At the harmonic phonons (r²SCAN+rVV10, with PBEsol's Born charges) level, Ne63Li in Fm-3m shows a zero-point energy by r2SCAN of 13.4 meV per atom, a vibrational entropy at 298 K by r2SCAN of 3424 J/(mol K) and a harmonic heat capacity at 298 K by r2SCAN of 1581 J/(mol K).
According to PBEsol+DMFT, LaPd3B in Pm-3m has an electronic heat capacity coefficient γ of 8.655 mJ/(mol K²).
According to r2SCAN, Sr3Pd7B2 in R-3m has an energy above hull of 3 meV/atom, a cohesive energy of 4.48 eV/atom, a states at Fermi level of 0.21 per eV per atom, an unenhanced Sommerfeld coefficient of 6.0 mJ/(mol K²) and a density of 8.09 g/cm³.
At the r²SCAN+rVV10 level, ZrGeF6 in P2/c shows an isochoric heat capacity (50 K) of 32.0 J/(mol K), an isochoric heat capacity (100 K) of 81.6 J/(mol K), an isochoric heat capacity (200 K) of 143.2 J/(mol K), an isochoric heat capacity (298 K) of 169.6 J/(mol K), an isochoric heat capacity (600 K) of 191.2 J/(mol K) and an isochoric heat capacity (1000 K) of 196.0 J/(mol K).
At the PBEsol+DMFT level, C40 VSi2 in P6_222 shows an electronic heat capacity coefficient γ of 6.894 mJ/(mol K²). In the lab, VSi2 (P6222) shows a Sommerfeld coefficient of 6.06 mJ/(mol K²) (low-temperature specific heat).
At the r2SCAN level, Hf3PdAu2Al3 in P-62m shows an energy above hull of 0.0 meV/atom, a cohesive energy of 5.26 eV/atom, a states at Fermi level of 0.27 per eV per atom, an unenhanced Sommerfeld coefficient of 5.85 mJ/(mol K²), a density of 11.56 g/cm³ and a formation energy with spin-orbit coupling of -0.756 eV/atom.
At the PET-MAD, harmonic, on a structure that the potential relaxed and DFT didn't level, SrSnNbN3 in Pbcn shows a ratio of the lowest phonon gap's upper edge to its lower (1 if there is no gap) by a learned potential of 1.06, a zero-point energy by a learned potential of 57.7 meV per atom and a vibrational entropy at 298 K by a learned potential of 145.8 J/(mol K).
At the r2SCAN level, VRu4Si3 in P4/mmm shows an energy above hull of 11 meV/atom, a cohesive energy of 6.12 eV/atom, a states at Fermi level of 0.17 per eV per atom, an unenhanced Sommerfeld coefficient of 3.20 mJ/(mol K²) and a density of 8.91 g/cm³.